EuZnSi (space group P63/mmc, hexagonal)
functional: PBEsol
unit cell volume (Z = 2): 124.6 Å³
volume per atom: 20.76 Å³

Sr2InVO6 (space group Fm-3m, cubic)
functional: MACE-MPA-0 (machine-learned potential)
volume of the conventional unit cell (Z = 4): 523.6 Å³
volume per atom: 13.09 Å³

Al4SeS3Te2 (space group Cm, monoclinic)
functional: HSE06
cell volume V: 528.8 Å³
number of formula units Z: 2

Cr4Pd (space group Fmmm, orthorhombic)
functional: PET-OMat-S (machine-learned potential)
cell volume V (20 atoms): 248.9 Å³